Simulation summary

At the DFT (PBEsol) level, Mg3RhGa2 in Immm, #71 shows a unit cell volume (12 atoms) of 213.0 Å³.
According to r²SCAN+SOC, LaScPt2Zn in I-4m2 has a cell volume of 207.7 Å³ and a number of atoms in the cell of 10.
According to r2SCAN meta-GGA, ZrCu2P2 in P-3m1 has a unit-cell volume of 76.90 Å³ and a number of formula units Z of 1.
According to DFT (PBEsol), Ga3AlP2Sb2 in R3m, #160 has a unit cell volume (hexagonal axes) of 584.0 Å³, a number of formula units Z of 3 and a volume per atom of 24.33 Å³.
According to r2SCAN meta-GGA, delta-AuSn in P6_3/mmc, #194 has a unit cell volume of 92.00 Å³, a number of atoms in the cell of 4 and a volume per atom of 23.00 Å³.
According to r²SCAN0, B2 ScRu in Pm-3m, #221 has a unit cell volume of 32.24 Å³, a number of formula units Z of 1 and a volume per atom of 16.12 Å³.
According to CHGNet 0.3.0 (machine-learned potential), B3 beryllium selenide has a unit cell volume (8 atoms) of 138.2 Å³ and a volume per atom of 17.28 Å³.
At the PET-MAD-S 1.6 (machine-learned potential) level, Ge15Si in Pm, #6 shows a cell volume V of 364.5 Å³, a number of atoms in the cell of 16 and a volume per atom of 22.78 Å³.